Computed values

r²SCAN run on a-Co₆₈Ga₁₉Zr₁₃ (remark: a learned potential made the glass) finished: mass per unit volume = 8.347 g/cm³, formation energy = -0.082 eV atom⁻¹
r²SCAN+rVV10 run on Cs₂BaThS₄ (P2/m, #10) finished: calculated min. direct gap (incl. SOC) = 2.43 eV
DD-r²SCANH run on MgCu₂SiS₄ (I4̄2m, #121) finished: calculated energy gap = 3.23 eV [experiment: MgCu2SiS4 (orthorhombic, Pmn21): band gap = 3.2 eV]
r²SCAN + spin-orbit coupling run on IrBiP (P2₁/c, #14) (remark: The undoped crystal's own electrons and holes change the coefficient by 10 μV/K or more up to 10¹⁸ per cm³ at 300 K, up to 10¹⁹ at 600 K and up to 10²⁰ at 900 K, and the second set's often at heavier doping and lower temperature too. Those values, of which some even have their sign reversed, hang on the gap, and on giving electrons and holes the same relaxation time. r2SCAN usually makes a gap too narrow. HSE06 gives these bands a gap of 0.44 eV) finished: 300 K conductivity-to-relaxation-time ratio (undoped) = 0.035 ×10¹⁸ per Ω m s, 600 K conductivity-to-relaxation-time ratio (undoped) = 0.97 ×10¹⁸ per Ω m s, 900 K conductivity-to-relaxation-time ratio (undoped) = 3.6 ×10¹⁸ per Ω m s
r²SCAN run on Hf₃PdCu₂Al₃ (P6̄2m, #189) (remark: metallic, and in good metals electrons carry most of the heat) finished: Pugh's ratio B/G = 1.81, longitudinal acoustic velocity = 5.18 km s⁻¹, S-wave velocity VS = 2.92 km s⁻¹, average sound velocity = 3.25 km s⁻¹, θ_Debye = 380 K, minimum lattice contribution to the thermal conductivity = 0.95 W/mK
r²SCAN with HSE06 band edges run on LiGaW₂O₈ (P2/c, #13), Tb_{Li} finished: ZPL position for hole capture by a center of charge +1 = 3.59 eV, relaxation energy for hole capture in charge state +1 = 0.86 eV, average vibrational quantum for hole capture by a center of charge +1 = 81 meV, lower bound on the HR factor for hole capture at charge +1 = 10.5, classical barrier for nonradiative hole capture in charge state +1 = 2.18 eV, Eem (radiative h⁺ capture, initial charge +1) = 2.73 eV
PBEsol run on Mn₃Rh (Pm3̄m, #221), +0.75% (001) biaxial strain (remark: doubtful) finished: lowest optical-branch frequency at the BZ center (negative for an imaginary mode) = 155.9 cm-1
r²SCAN+rVV10 run on LaY₃S₆(301̄) slab (P2₁/m, #11) finished: surface energy per unit area = 0.76 J/m²
r²SCAN run on Y2Se3S (P1) finished: Debye temperature ΘD from the average sound velocity = 266.5 K
GW (G0W0 from r²SCAN) run on Mg₂₃RuMo₈O₄₈ (R3, #146), start: r²SCAN finished: calculated energy gap = 1.75 eV
PET-OMat-S (machine-learned potential) run on YSc₂N₃ (P3̄m1, #164), Al_{Sc}, 1 of 8 replaced finished: substitution energy = 2.49 eV
r²SCAN run on La₂MgZn₂ (Cmmm, #65) finished: volume = 26.5 Å³ per atom
r²SCAN with HSE06 band edges run on Ag₂Ga₂SeS₃ (C2, #5), Se_{S}, growth environment most conducive to this defect, lattice site 4c (0.25, 0.23, 0.29) finished: defect formation energy E^f for a mid-gap Fermi level = 0.03 eV
r²SCAN+U+rVV10 run on Na2Ag2MnCl6 (C2/m) finished: energy offset ΔE to the next same-spin valence band = 0.04 eV
r²SCAN run on 21R-SiC, temperature: 600 K finished: κL = 140 W/mK, κL (isotopically pure) = 140 W/mK, κL at 100 nm grain size = 60 W/mK, thermal diffusivity of the lattice = 41 mm²/s, constant-volume heat capacity = 3.33 MJ/(m³ K), Cv-weighted anharmonic phonon linewidth as % of frequency = 0.38
HSE06 run on stannite-type Cu₂HgSnS₄, V_{Cu} finished: charge-state transition level (1-/0) referenced to the VBM = 0.03 eV, charge-state transition level (1-/0) under the CBM = 0.66 eV